When RuCo₈ [I4/mmm] is calculated with MACE-MPA-0 (machine-learned potential), the K_0 is 202 GPa.

We ran r2SCAN on Ti5VAu2 [P-4m2] and found that its K_0 is 144 GPa.